Calculated properties

r2SCAN gives BiGdTe [P4/nmm] a heat of formation of -1.19 eV per atom.

PET-OMAD-S (machine-learned potential) gives Au2V [C2/m] a heat of formation of -0.04 eV per atom.

r2SCAN predicts that Au3Sr7 [P63mc] has a heat of formation of -0.54 eV per atom.

r2SCAN+U predicts that MnO8P2Ti [P21/m] has a heat of formation of -2.67 eV per atom.

PBEsol predicts that F2GaMoO [P4/mmm] (remark: doubtful) has a heat of formation of -1.45 eV per atom.

r2SCAN+U+rVV10 predicts that BiCoMn2O6 [P21/c] has a heat of formation of -1.67 eV per atom.

r2SCAN gives AgAu6GaSr2 [C2/m] a heat of formation of -0.48 eV per atom.

r2SCAN predicts that C4FeY2 [Ibam] has a heat of formation of -0.35 eV per atom.

vdW-DF2 gives MoIr2Co [Amm2] (remark: doubtful: it includes the strain energy of another functional's geometry) a heat of formation of -0.13 eV per atom.

MACE-MPA-0 (machine-learned potential) predicts that DyMn2Si2 [I4/mmm] has a heat of formation of -0.67 eV per atom.

PET-MAD-S 1.6 (machine-learned potential) predicts that Be2HgPbTe4 [P3m1] has a heat of formation of -0.26 eV per atom.

r2SCAN+rVV10 gives AsCrS4 [C2/m] a heat of formation of -0.45 eV per atom.

PBEsol gives AgCu2Cl4 [P-42m] a heat of formation of -0.50 eV per atom.

AM05 predicts that KCuH2 [C2/m] has a heat of formation of -0.12 eV per atom.

r2SCAN gives AcRbTe2 [P63/mmc] a heat of formation of -1.78 eV per atom.

r2SCAN predicts that KIF6 [R-3m] has a heat of formation of -2.02 eV per atom.

r2SCAN gives N4Na2PaTa [P2/m] a heat of formation of -1.22 eV per atom.

r2SCAN+rVV10 gives C9H12Cu2N8O3 [P-1] a heat of formation of -0.16 eV per atom.

HSEsol predicts that As4Ba4Ti [P-43n] has a heat of formation of -1.28 eV per atom.

HSE06+D3 predicts that Al2Fe3Si4 [Cmcm] has a heat of formation of -0.16 eV per atom.

r2SCAN gives Cd4SSe2Te [Amm2] a heat of formation of -0.70 eV per atom.

r2SCAN predicts that Dy3CoGaS7 [P63] has a heat of formation of -1.75 eV per atom.

When SrTiO3 (Pm-3m) is measured, the formation enthalpy is -1680.7 kJ/mol, or -3.4839 eV/atom (298 K). LDA predicts that SrTiO3 (STO) [Amm2] (remark: doubtful) has a heat of formation of -3.68 eV per atom.

SevenNet-0 (machine-learned potential) gives Ru9Al [P-6m2] a heat of formation of -0.01 eV per atom.